First-principles data

MnFeAl [P4/nmm, no. 129]; r2SCAN; total magnetic moment: 0.00 μB/formula unit
K4Na2Si6O15 [C2/c, no. 15]; r2SCAN; total magnetic moment: 0.00 μB/formula unit
Bi2PdHfSe6 [P4/mmm]; r2SCAN+rVV10; total magnetic moment: 0.00 μB/formula unit
IrVO5 [C2/c, no. 15]; r2SCAN; total magnetic moment: 0.00 μB/formula unit
PbZn11Te8Se4 [P1, no. 1]; r2SCAN+rVV10; total magnetic moment: 0.00 μB/formula unit
CdNi(CN)2 [Cm, no. 8]; r2SCAN+rVV10 (remark: the magnetic order is undecided); total magnetic moment: 0.31 μB/formula unit
Ca2VO3 [Immm]; HLE16; total magnetic moment: 0.00 μB/formula unit
ScGdO3 [P3m1]; LDA (VWN) (remark: another spin order may be lower); total magnetic moment: 7.0 μB/formula unit
V2CrB [Pnma]; PBE; total magnetic moment: 0.00 μB/formula unit
FePt2Ni6 [C2/m, no. 12]; HSE06 (remark: doubtful: the cells may be in different spin or electronic states, so their differences needn't come from the stated change); total magnetic moment: 8.77 μB/formula unit
Sc2V3O8 [P-1, no. 2]; r2SCAN+U; total magnetic moment: 0.00 μB/formula unit
Pb6Fe2O9 [I4/mmm, no. 139]; r2SCAN+U; total magnetic moment: 0.00 μB/formula unit
Li3AlICl5 [R3, no. 146]; r2SCAN+rVV10; total magnetic moment: 0.00 μB/formula unit
ZnWN2 [P6_3/mmc, no. 194]; r2SCANh; total magnetic moment: 0.00 μB/formula unit
W2ReC3 [P-62m]; r2SCAN; total magnetic moment: 0.00 μB/formula unit
PbF3 [Fm-3m]; r2SCAN+rVV10; total magnetic moment: 0.89 μB/formula unit